Formula; Space group; Method; Result
InOCl/ZrSeS heterobilayer; -; r2SCAN+rVV10 with HSE06 band edges; conduction band step from ZrSeS to InOCl 0.441 eV
CdAlSbTe; R3m; Boltzmann equation in r2SCAN; "relative coherence contribution to the lattice thermal conductivity at room temperature (BTE, r2SCAN) 0.50 %; highest-to-lowest directional ratio of lattice thermal conductivity κl at room temperature obtained by solving the BTE with r2SCAN force constants 1.40; smallest principal value of the lattice thermal conductivity tensor at room temperature from the Boltzmann transport equation with r²SCAN 7.02 W m⁻¹ K⁻¹; average relative linewidth ⟨Γ/ω⟩ at room temperature from the r2SCAN phonon Boltzmann equation 0.86 %; κl,avg (300 K, phonon BTE, r2SCAN) 8.89 W m⁻¹ K⁻¹; r²SCAN κl,avg at room temperature and grain size d = 20 nm 2.38 W m⁻¹ K⁻¹"